| compound | space group | case | functional | electronic specific heat coefficient Cel/T [mJ/(mol K²)] |
|---|---|---|---|---|
| PtCo5 | P-62m | - | PBEsol+DMFT | 90.66 |
| Pd2Ni3 | R-3m | - | PBEsol+DMFT | 112.25 |
| Ti2V2C3 | C2/m | - | PBEsol+DMFT | 7.532 |
| Pt3AgRh4 | P2/m | - | PBEsol+DMFT | 31.520 |
| PdNiP | P4/nmm | (100) slab, 10.7 Å slab | PBEsol+DMFT | 2.415 |
| MoRuP | P-62m | cell parameters taken from ZrRuP | PBEsol+DMFT | 11.106 |
| Fe3PdTe8 | C2/m | - | PBEsol+DMFT | 50.96 |
| VSSe | P3m1 | - | PBEsol+DMFT | 13.872 |